MnPdTiSe4 (Cm, no. 8), at 300 K by DFT-r2SCAN (remark: metallic, and in good metals electrons carry most of the heat; the lattice part leaves out scattering by electrons, so may be too high) → lattice thermal conductivity (a) 0.88 W/(m K), lattice thermal conductivity (b) 1.4 W/(m K), lattice thermal conductivity (c) 0.78 W/(m K)
CoTi2Si2 (C2/m, no. 12) by DFT-PBEsol → volume 13.6 Å³ per atom
In2Ga3NAs4 (R3m) by SOGGA → lowest optical phonon at the zone centre (negative if imaginary) 34.24 cm⁻¹
MgCrP4O12 (C2/c, no. 15) by r2SCAN+U → electron mass (along c) 1.3 m_e, electron mass (along b) 1.8 m_e, electron mass (normal to the bc plane) 45 m_e
Sm6Ni20As13 (P-6) by r2SCAN+rVV10 → shear modulus 57 GPa, Young's modulus 151 GPa
Ba2Si5N8 (Pmn21), interstitial H by r2SCAN with HSE06 band edges → transition level above valence band (+1/-1) 2.62 eV, transition level below conduction band (+1/-1) 1.51 eV
Cs2BaSrCl6 (P4/m) by BEEF-vdW → volume 39.9 Å³ per atom
RbNaTl2Cl8 (I-4, no. 82) by r2SCAN+rVV10 → electrons per atom (filled shells, Rb 4p) 6.0, band centre from the valence band top (filled shells, Rb 4p) -7.90 eV, electrons per atom (filled shells, Tl 6s) 1.0, band centre from the valence band top (filled shells, Tl 6s) -5.67 eV, electrons per atom (filled shells, Tl 6p) 1.3, electrons per atom (filled shells, Cl 3p) 5.5
V2MoZn (P4/mmm, no. 123) by DFT-r2SCAN → nearest neighbours (V–Mo) 2.61 Å, nearest neighbours (V–Zn) 2.67 Å
ScHfB4 (P6/mmm, no. 191) by PBEsol + spin-orbit coupling → plasma energy (a) 5.5 eV, plasma energy (c) 5.3 eV
Au5Sb (C2/m, no. 12) by DFT-r2SCAN → energy of formation 0.09 eV per atom
HfTa4Mn5 (P4/mmm, no. 123) by DFT-r2SCAN → electrons per atom (filled shells, Hf 5d) 3.2, band centre from the Fermi level (filled shells, Hf 5d) -2.03 eV, electrons per atom (filled shells, Ta 5d) 4.0, band centre from the Fermi level (filled shells, Ta 5d) -2.54 eV, electrons per atom (filled shells, Mn 3d) 6.0, band centre from the Fermi level (filled shells, Mn 3d) -1.51 eV
HfPdCuAl (P-6m2, no. 187) by DFT-r2SCAN → volume 16.0 Å³ per atom
NaPSe4 (Ama2) by r2SCAN+rVV10 → calculated least direct gap 0.57 eV
AlZr4N2S (P-6m2, no. 187) by DFT-r2SCAN → bulk modulus 162 GPa
(110) YSc2Cu surface (Cmcm, no. 63), 4.2 Å film by DFT-r2SCAN → work function 3.01 eV
AcFePH (P4/nmm, no. 129) by DFT-r2SCAN → absorption of a small sphere in water (400 to 700 nm) 13 μm²/μm³, absorption of a small sphere in water (700 to 1350 nm) 4.2 μm²/μm³
BS (Fmm2) by HSE06+BSE → binding energy of the lowest direct exciton 0.361 eV, energy of the lowest bright exciton 3.816 eV, onset of strong absorption (10 per μm) 3.692 eV, reflectance at 589 nm 19.99 %, refractive index at 589 nm 2.617
Sc5CoGa2 (Pbam, no. 55) by DFT-r2SCAN → elastic constant (C11) 109 GPa, elastic constant (C12) 42.6 GPa, elastic constant (C13) 63.9 GPa, elastic constant (C22) 141 GPa, elastic constant (C23) 55.2 GPa, elastic constant (C33) 129 GPa
Rb2TiCl5 (P4/mmm, no. 123) by PBEsol+DMFT → calculated band gap 0.59 eV
NbNi3Se4 (P-43m, no. 215) by DFT-r2SCAN → bulk over shear modulus 2.26, longitudinal sound speed 3.49 km/s, transverse sound speed 1.84 km/s, mean sound speed 2.06 km/s, Debye temperature 222 K, minimum lattice thermal conductivity 0.52 W/(m K)
Mg2Pd5Ag (Pbam, no. 55) by DFT-r2SCAN → mean interband ε2 from 800 to 2500 nm 25
Pb6SiGeO2 (P4/mmm, no. 123) by HISS (remark: doubtful) → density of states within about 0.2 eV of the Fermi level 0.141 states/eV per atom
Sr6PdPt2 (P-31m, no. 162) by DFT-r2SCAN → states at Fermi level with spin-orbit coupling 0.49 per eV per atom
MnAuAsO (P4/nmm, no. 129) by DFT-r2SCAN → nearest neighbours (Mn–O) 2.05 Å, nearest neighbours (Au–As) 2.58 Å
Y8FeIn3 (P6_3mc, no. 186) by DFT-r2SCAN → field gradient Vzz (Fe) 7.45 ×10²¹ V/m², field gradient's asymmetry (Fe) 0.00, field gradient Vzz (In) 4.97 ×10²¹ V/m², field gradient's asymmetry (In) 0.61, quadrupole coupling size (In) 92.7 MHz, highest NQR line (In) 15.0 MHz
zincblende GaAs (F-43m, no. 216), pair made of a Ga antisite on the As site and a Ga antisite on the As site by DFT-HSE06 (remark: another spin is within 0.1 eV) → net spin moment (charge +1) 1 μB, net spin moment (charge 0) 2 μB
Sr3AlSb3 (Cmce) by r2SCAN+rVV10 → rms displacement at 298 K (Sb, a) 0.106 Å, rms displacement at 298 K (Sb, b) 0.111 Å, rms displacement at 298 K (Sb, c) 0.105 Å
a-ZnSnO3, Sn-site vacancy, mean over sites by DFT-HSE06 (remark: this method missed its lab check; a learned potential made the glass; only 3 of 6 sites gave a value) → vertical level above valence band (charge -4 to -3) 0.82 eV, vertical level below conduction band (charge -4 to -3) 1.69 eV
Ca2Ag2Sn3 (Cmcm, no. 63) by DFT-r2SCAN → field gradient Vzz (Ag) -2.45 ×10²¹ V/m², field gradient's asymmetry (Ag) 0.24
Lu2Si2O7 (P43212), at 600 K by DFT-r2SCAN → median free path (heat carriers) 27 nm, median speed (heat carriers) 2.8 km/s, median lifetime (heat carriers) 8.6 ps
NaLi3B2F10 (C2/m), -0.5% biaxial strain in the (001) plane by DFT-PBEsol (remark: without LO-TO splitting) → top optical phonon 1077 cm⁻¹